Simulation summary

At the r2SCAN+U level, MnH2P4O12 (space group P21/c) shows a me* at 4° from the ab-plane normal of 0.51 m0, an electron effective mass me* at 4° from a of 0.54 m0 and a me* along b of 0.55 m0.
According to r2SCAN, AlMo2O6 (space group P42/mnm) (no spin) has a formation energy of -2.42 eV/atom.
According to r2SCAN, CaCuZn3 (space group Cmcm) has an interband ε2 at 0.5 eV of 78, an interband ε2 at 0.75 eV of 59, an interband ε2 at 1 eV of 29, an interband ε2 at 1.25 eV of 23, an interband ε2 at 1.5 eV of 21 and an interband ε2 at 2 eV of 10.
According to r2SCAN, AuBiF4 (space group I41/amd) has an average high-frequency dielectric constant of 3.592, a directionally averaged long-wavelength refractive index of 1.895 and an optical anisotropy Δn (ne − no) of 0.005.
At the r2SCAN+U level, Ba2FeRuO6 (space group Fm-3m) (at 600 K) shows a 100 × F_cubic/F_harmonic at classical thermal displacements of 23, a percent of heat-carrying phonon scattering due to four-phonon processes of 12 and a percentage of lattice thermal conductivity from wave-like tunnelling of 18.
At the LDA level, Co3Ni (space group Pm-3m) (at 1.5 GPa) shows a cell volume per atom of 10.0 Å3/atom.
According to r2SCAN+U+rVV10, Rb6Mn2CrCl12 (space group I4/mmm) has a magnetization of 0.27 T and a Fermi-level spin polarization of 100 %.
At the r2SCAN level, SrAl2TeO6 (space group C2/c) shows an elastic stiffness C11 of 126 GPa, an elastic stiffness C12 of 54.6 GPa, an elastic stiffness C13 of 53.1 GPa, an elastic stiffness C22 of 90.4 GPa, an elastic stiffness C23 of 39.1 GPa and an elastic stiffness C33 of 218 GPa.
At the r2SCAN level, iron monoboride (space group Cmcm) (at 300 K) shows a median phonon mean free path for heat conduction of 130 nm, a v_median of heat-carrying phonons of 4.3 km/s and a median relaxation time τ of the heat carriers of 28 ps.
According to r2SCAN + spin-orbit coupling, free carriers (electrons) in NASICON-type PbTi4(PO4)6 (remark: The electrons are so heavy that they may hop rather than move in bands, which the calculation assumes) has a thermopower S with 1e+18 carriers/cm³ at 300 K of -801 μV/K, a thermopower S with 1e+19 carriers/cm³ at 300 K of -603 μV/K, a thermopower S with 1e+20 carriers/cm³ at 300 K of -405 μV/K and a thermopower S with 1e+21 carriers/cm³ at 300 K of -209 μV/K.
According to r2SCAN, Gd3YMo6O24 (space group P1) has a shear modulus G of 29 GPa and an E of 77 GPa.
At the r2SCAN level, Rb2KCrH6 (space group Fm-3m) shows a Vzz(Rb) of 0.005 ×10²¹ V/m², a ηQ(Rb) of 0.00, an absolute value of eQV_zz/h at the rubidium nucleus of 0.018 MHz, a highest nuclear quadrupole resonance frequency of rubidium of 0.009 MHz, a Vzz(K) of 0.009 ×10²¹ V/m² and a ηQ(K) of 0.00.